{"formula": "antifluorite lithium sulfide", "case": "+2.4% (111) biaxial strain", "xc": "PBE", "mh* (harmonic average over directions) [m0]": 0.745}
{"formula": "KBiHf2O6", "sg": "Amm2", "case": "pressure: 15 GPa", "xc": "r2SCAN", "mh* (harmonic average over directions) [m0]": 1.644}
{"formula": "ordered In0.5Al0.5P", "sg": "P-4m2", "xc": "PBEsol", "mh* (harmonic average over directions) [m0]": 0.248, "G_Hill [GPa]": 37.98, "aggregate Young's modulus Y (VRH) [GPa]": 97.77, "second-order elastic constant C11 [GPa]": 136.3, "second-order elastic constant C12 [GPa]": 35.39}
{"formula": "ordered Sc0.5Al0.5N", "sg": "P-4m2", "xc": "LDA", "mh* (harmonic average over directions) [m0]": 1.770}
{"formula": "rock-salt CsF", "sg": "Fm-3m", "xc": "PBEsol", "mh* (harmonic average over directions) [m0]": 1.808}
{"formula": "4H-germanium carbide", "sg": "P6_3mc", "case": "+1% (0001) biaxial strain", "xc": "r2SCAN", "mh* (harmonic average over directions) [m0]": 0.379, "E_strain [meV per atom]": 3.571, "mean in-plane normal stress in the tension-positive convention [GPa]": 4.883}
{"formula": "potassium lutetium sulfide", "sg": "R-3m", "case": "pressure: 0.5 GPa", "xc": "PBEsol", "mh* (harmonic average over directions) [m0]": 0.463}
{"formula": "YScGaN3", "sg": "P3m1", "xc": "mBJ", "mh* (harmonic average over directions) [m0]": 0.850}
{"formula": "Sc2GaN3", "sg": "Immm", "xc": "WC", "mh* (harmonic average over directions) [m0]": 0.435}
{"formula": "silver gallium telluride", "sg": "I-42d", "xc": "vdW-DF-C09", "remark": "doubtful: the gap is so narrow that the bands may be inverted", "mh* (harmonic average over directions) [m0]": 0.071}
{"formula": "ScGaAlN3", "sg": "I4mm", "xc": "WC", "mh* (harmonic average over directions) [m0]": 0.321}
{"formula": "AlB2N2P", "sg": "I-4m2", "xc": "PBEsol", "mh* (harmonic average over directions) [m0]": 0.370, "G_Hill [GPa]": 165.7, "aggregate Young's modulus Y (VRH) [GPa]": 396.2, "second-order elastic constant C11 [GPa]": 469.8, "second-order elastic constant C12 [GPa]": 33.88}
{"formula": "cubic boron arsenide", "case": "pressure: 7.5 GPa", "xc": "revPBE", "mh* (harmonic average over directions) [m0]": 0.238}
{"formula": "lithium zirconium nitride", "sg": "P-3m1", "case": "+1.6% (0001) biaxial strain, out-of-plane dimension fixed", "xc": "LDA", "mh* (harmonic average over directions) [m0]": 0.491, "E_strain [meV per atom]": 6.308, "mean in-plane normal stress in the tension-positive convention [GPa]": 6.885}
{"formula": "CdHgZnTe3", "sg": "Imm2", "case": "-1.5% biaxial strain in the (001) plane", "xc": "GLLB-SC", "mh* (harmonic average over directions) [m0]": 0.108}
{"formula": "ScAgSe2", "sg": "P-3m1", "xc": "rev-vdW-DF2", "mh* (harmonic average over directions) [m0]": 0.264}
{"formula": "TiSiC2", "sg": "P3m1", "case": "uniaxial [11-20] strain of +1.5%", "xc": "r2SCAN", "remark": "doubtful: the k-points may have missed a band edge, or a crossing of bands", "mh* (harmonic average over directions) [m0]": 0.397}
{"formula": "TlInAl2Br8", "sg": "P-1", "case": "free-standing 2D crystal, 2-layer", "xc": "LDA", "mh* (harmonic average over directions) [m0]": 0.889}
{"formula": "Mg6ZnS7", "sg": "R-3m", "xc": "PBEsol", "mh* (harmonic average over directions) [m0]": 0.863}
{"formula": "ordered Ge1.5Si1.5N4", "sg": "C2", "case": "+2% (010) biaxial strain, out-of-plane dimension fixed", "xc": "PBEsol", "remark": "doubtful", "mh* (harmonic average over directions) [m0]": 1.414}
{"formula": "zinc blende ZnSe", "sg": "F-43m", "case": "-0.75% (001) biaxial strain", "xc": "AM05", "mh* (harmonic average over directions) [m0]": 0.236, "E_strain [meV per atom]": 0.536, "mean in-plane normal stress in the tension-positive convention [GPa]": -0.517, "experiment": "unstrained ZnSe (zincblende, F-43m): hole mass 0.6 m_e (300 K)"}
{"formula": "ordered Sn0.5Si0.5O2", "sg": "I-4", "case": "-3.6% [001] uniaxial strain, lateral dimensions fixed", "xc": "GLLB-SC", "remark": "doubtful", "mh* (harmonic average over directions) [m0]": 3.752}
{"formula": "zinc-blende InP", "sg": "F-43m", "case": "-0.75% uniaxial strain along [001]", "xc": "PBEsol", "mh* (harmonic average over directions) [m0]": 0.109, "E_strain [meV per atom]": 0.258, "uniaxial stress (tension positive) [GPa]": -0.419, "experiment": "unstrained InP (F-43m): hole mass 0.4 m_e (averaged)"}
{"formula": "chalcopyrite lithium gallium selenide", "xc": "r2SCAN", "mh* (harmonic average over directions) [m0]": 0.484}
{"formula": "ordered Sn0.0625Ge0.0625Si0.875", "sg": "P-42m", "xc": "PBEsol", "remark": "doubtful: the gap is so narrow that the bands may be inverted", "mh* (harmonic average over directions) [m0]": 0.217}
{"formula": "aluminum arsenate", "sg": "I-4", "case": "-1.6% (001) biaxial strain", "xc": "PBE", "mh* (harmonic average over directions) [m0]": 5.807, "E_strain [meV per atom]": 0.859, "mean in-plane normal stress in the tension-positive convention [GPa]": -0.511}
{"formula": "Sc3GaAl2N6", "sg": "Amm2", "case": "+2.4% (100) biaxial strain", "xc": "r2SCAN", "mh* (harmonic average over directions) [m0]": 0.429, "E_strain [meV per atom]": 13.90, "mean in-plane normal stress in the tension-positive convention [GPa]": 7.554}
{"formula": "HfPtSi", "sg": "F-43m", "case": "+2.4% biaxial strain in the (001) plane", "xc": "LDA", "mh* (harmonic average over directions) [m0]": 0.397}
{"formula": "Cd8Se4TeS3", "sg": "R3m", "xc": "PBE", "mh* (harmonic average over directions) [m0]": 0.180, "mixing enthalpy with respect to R3m Cd2SeTe and R3m Cd2SeS [meV per atom]": 7.816}
{"formula": "ZrSiC2", "sg": "R3m", "xc": "mBJ", "mh* (harmonic average over directions) [m0]": 0.737}
{"formula": "SiAs2O7", "sg": "P63/m", "case": "on the lattice of SiP2O7", "xc": "PBE", "remark": "doubtful", "mh* (harmonic average over directions) [m0]": 3.410}
{"formula": "Sc3InAlN5", "sg": "R3m", "case": "+3% biaxial strain in the (0001) plane", "xc": "r2SCAN", "mh* (harmonic average over directions) [m0]": 0.637, "E_strain [meV per atom]": 29.11, "mean in-plane normal stress in the tension-positive convention [GPa]": 13.60}